Computed values

Crystal	Symmetry	Case	Method	Remark	Result
Cl_i at the Al0.25Ga0.75N/GaN(0001) heterointerface	-	2.85·10¹⁴ at./cm²	r²SCAN	a nearly equal site gives another shift	segregation energy (from the interior of GaN) -0.07 eV; segregation energy (from the interior of Al0.25Ga0.75N) -0.09 eV; partition energy (inside Al0.25Ga0.75N less inside GaN) 0.02 eV; shift of the band offsets (Al0.25Ga0.75N less GaN) 1.11 eV
MgAl3O	Pm-3m	-	r²SCAN	-	density 2.588 g/cm³; mean distance to the nearest neighbour 2.311 Å; lattice constant a 4.269 Å; mean distance from the Al site to its 2 nearest neighbours 2.134 Å
Sb3O4F	P21/c	at T = 600 K	r²SCAN	-	median free path (heat carriers) 8.6 nm; median speed (heat carriers) 1.5 km/s; median lifetime (heat carriers) 5.2 ps
Au4In3Sn2Sb	P3m1	-	SevenNet-l3i5 (machine-learned potential)	without LO-TO splitting	top optical phonon 118 cm⁻¹
Sr2Cd3O5	Immm	on the lattice of Sr2Zn3O5	GGA-PBEsol	-	lowest optical phonon at the zone centre (negative if imaginary) -315.5 cm⁻¹
Au2Cu	Immm	at the lattice parameters of Au2Ag	r²SCAN	-	mean distance to the nearest neighbour 2.841 Å; mean distance from the Cu site to its 12 nearest neighbours 2.904 Å
Rb2MnSc2S6	C2/m	-	r2SCAN + SOC	-	magnetic anisotropy constant 0.0054 MJ/m³; magnetic anisotropy energy 0.0091 meV per magnetic atom; spin magnetisation 0.13 T
half-Heusler TiPdSn	F-43m	holes	r2SCAN + SOC	The undoped crystal's own electrons and holes change the coefficient by 10 μV/K or more up to 10¹⁹ per cm³ at 600 K and up to 10²⁰ at 900 K, and the second set's often at heavier doping and lower temperature too. Those values, of which some even have their sign reversed, hang on the gap, and on giving electrons and holes the same relaxation time. HSE06 gives these bands a gap of 0.71 eV	Seebeck coefficient at 300 K (doping 1e+18 per cm³) 636 μV/K; Seebeck coefficient at 300 K (doping 1e+19 per cm³) 438 μV/K; Seebeck coefficient at 300 K (doping 1e+20 per cm³) 246 μV/K; Seebeck coefficient at 300 K (doping 1e+21 per cm³) 93 μV/K
Ba2AuSe	Pmmn	at T = 300 K	r2SCAN+rVV10	metallic, and in good metals electrons carry most of the heat; the lattice part leaves out scattering by electrons, so may be too high	lattice thermal conductivity (a) 2.2 W/(m K); lattice thermal conductivity (b) 3.3 W/(m K); lattice thermal conductivity (c) 2.0 W/(m K)
Rb3Ac3NpS8	R-3m	-	HSE	-	calculated least direct gap 2.96 eV
Pd6Au2Al	C2/m	-	r²SCAN	-	bulk modulus 174 GPa
Sc3TaPd12	P4/mmm	-	r²SCAN	-	shear modulus 81.2 GPa; Young's modulus 211 GPa; Poisson ratio 0.30; density 10.6 g/cm³; hydrostatic bulk modulus 173 GPa; universal anisotropy index 0.35
Ba4Zn3Si	Pmm2	-	r²SCAN	-	elastic constant (C11) 51.2 GPa; elastic constant (C12) 14.7 GPa; elastic constant (C13) 16.0 GPa; elastic constant (C22) 45.0 GPa; elastic constant (C23) 18.6 GPa; elastic constant (C33) 29.1 GPa
Sc2TiO5 (100)	Cmc21	Sc2TiO5-terminated, with Sc2TiO5 beneath, from the bulk band edges	HSE	-	surface electron affinity 2.2 eV
ScMn2B6	Immm	at the lattice parameters of YMn2B6	GGA-PBEsol	-	density of states within about 0.2 eV of the Fermi level 0.434 states/eV per atom; spin polarisation near the Fermi level 12.88 %; largest spin moment on one atom 0.582 μB
La2Pd4InSi3	P-4m2	-	r²SCAN	-	unscreened plasma energy of free electrons 4.34 eV; least unscreened plasma energy over polarisations 3.21 eV; lowest plasmon 13.50 eV; plasmonic quality −ε1/ε2 at 633 nm 0.20; sunlight absorbed by an opaque piece 40 %; daylight through a 10 nm film 35 %